orthorhombic Tl3Cd2I7 (space group Pbam, #55) was studied in GGA-PBEsol, where its average volume per atom equals 37 Å³ per atom. Within SCAN+rVV10, cubic hafnium dodecaboride (space group Fm-3m, #225) is found to have an average volume per atom of 8 Å³ per atom. rhombohedral Eu2GdOsO6 (space group R-3, #148) was studied in r²SCAN, where its average volume per atom equals 14 Å³ per atom. Within r2SCAN-L, tetragonal PdB (space group I4_1/amd, #141) is found to have an average volume per atom of 11 Å³ per atom. monoclinic Rb2DyAcSe4 (space group P2/m, #10) was studied in r2SCAN+rVV10, where its average volume per atom equals 33 Å³ per atom. Within r2SCAN+D3(BJ), monoclinic Hf2TiS5Se (space group Cm, #8) (+3% uniaxial deformation along [100]) is found to have an average volume per atom of 22 Å³ per atom. Within r2SCAN+rVV10, rhombohedral Rb3K5Br8 (space group R-3m, #166) is found to have an average volume per atom of 37 Å³ per atom. Within r2SCAN+rVV10, Cu2ZnSnTe3Se (space group P1) is found to have an average volume per atom of 27 Å³ per atom.